crystal  symmetry  functional  average interband dielectric loss factor ε″ over the 800–2500 nm band
CrMnNi2  I-4m2, no. 119  DFT (r2SCAN)  32
CuNbNiRh  I-4m2, no. 119  DFT (r2SCAN)  26
Ni2PtSc4Zn  R-3m, no. 166  DFT (r2SCAN)  35
RuSc2Zr  Imm2, no. 44  DFT (r2SCAN)  35
Cu2Ga2LaSc2  R-3m, no. 166  DFT (r2SCAN)  29
Ba5Ga5Si  P-6m2, no. 187  DFT (r2SCAN)  20
AuCaCuP  P4/nmm, no. 129  DFT (r2SCAN)  16
Mg4NiPt5  P4/mmm, no. 123  DFT (r2SCAN)  28
AuRh3Zr2  P-3m1, no. 164  DFT (r2SCAN)  34
CoFePdPt  I-4m2, no. 119  DFT (r2SCAN)  26
GePt5Si  P4/mmm, no. 123  DFT (r2SCAN)  26
Cu2S5Sb2  C2/m, no. 12  r²SCAN+rVV10  10